{"formula": "CaYCu2", "sg": "Amm2", "xc": "r2SCAN", "resistivity times mean free path along worst axis [×10⁻¹⁶ Ω m²]": 26.1}
{"formula": "AuPd8Fe2", "sg": "C2/m, No. 12", "xc": "r2SCAN", "resistivity times mean free path along worst axis [×10⁻¹⁶ Ω m²]": 16.2, "spin polarisation of current [%]": 59}
{"formula": "TaNbPt2", "sg": "Cmmm", "xc": "r2SCAN", "resistivity times mean free path along worst axis [×10⁻¹⁶ Ω m²]": 9.57}
{"formula": "HfZrNbAu", "sg": "P4mm", "xc": "r2SCAN", "resistivity times mean free path along worst axis [×10⁻¹⁶ Ω m²]": 11.7}
{"formula": "MoRh2O6", "sg": "P42/mnm, No. 136", "xc": "r2SCAN", "resistivity times mean free path along worst axis [×10⁻¹⁶ Ω m²]": 70.3}
{"formula": "Co2Fe3Ti4", "sg": "P-3m1, No. 164", "xc": "r2SCAN", "resistivity times mean free path along worst axis [×10⁻¹⁶ Ω m²]": 19.6, "spin polarisation of current [%]": 44}
{"formula": "TiPd6Al5", "sg": "Immm", "xc": "r2SCAN", "resistivity times mean free path along worst axis [×10⁻¹⁶ Ω m²]": 22.6}
{"formula": "LaRuRhGa2", "sg": "I-4m2", "xc": "r2SCAN", "resistivity times mean free path along worst axis [×10⁻¹⁶ Ω m²]": 35.9}
{"formula": "Ag2La6CN", "sg": "P21/c, No. 14", "xc": "r2SCAN", "resistivity times mean free path along worst axis [×10⁻¹⁶ Ω m²]": 28.1}
{"formula": "RhScGe", "sg": "P-62m, No. 189", "xc": "r2SCAN", "resistivity times mean free path along worst axis [×10⁻¹⁶ Ω m²]": 88.1}
{"formula": "RuCuCa2O6", "sg": "C2, No. 5", "xc": "r²SCAN+U", "resistivity times mean free path along worst axis [×10⁻¹⁶ Ω m²]": 701, "spin polarisation of current [%]": 100}
{"formula": "Nb5Hf", "sg": "Cmmm, No. 65", "xc": "r2SCAN", "resistivity times mean free path along worst axis [×10⁻¹⁶ Ω m²]": 7.42}
{"formula": "IrCoCrW", "sg": "Pmmm, No. 47", "xc": "r2SCAN", "resistivity times mean free path along worst axis [×10⁻¹⁶ Ω m²]": 8.86, "spin polarisation of current [%]": -26}
{"formula": "Ir4MnLa2Ge3", "sg": "P-4m2, No. 115", "xc": "r2SCAN", "resistivity times mean free path along worst axis [×10⁻¹⁶ Ω m²]": 42.7}
{"formula": "Au4BaGe3", "sg": "P4/mmm, No. 123", "xc": "r2SCAN", "resistivity times mean free path along worst axis [×10⁻¹⁶ Ω m²]": 22.2}
{"formula": "ZnIr5Mg2P2", "sg": "P4/mbm, No. 127", "xc": "r2SCAN", "resistivity times mean free path along worst axis [×10⁻¹⁶ Ω m²]": 34.6}